Calculated properties

formula  space group  functional  unscreened plasma frequency [eV]  Fermi-surface rms average of v_F [×10⁵ m/s]  figure of merit ρ_0λ [×10⁻¹⁶ Ω m²]  minimum plasma frequency [eV]  highest plasma frequency ω_p in any direction [eV]  ρ_0λ along the best axis [×10⁻¹⁶ Ω m²]
Sr2Ni3Ge2  Pmma  DFT-r2SCAN  2.66  2.97  22.9  0.89  3.57  13.1
NaHg2F8  C2/m, #12  r2SCAN+rVV10  1.46  2.02  46.5  0.04  2.52  15.6
Ce2Ir5B2  R-3m, #166  DFT-r2SCAN  1.71  1.77  35.6  1.62  1.87  28.7
Sr2IrPd3As4  P-4m2  DFT-r2SCAN  3.94  4.45  16.4  1.58  4.70  11.8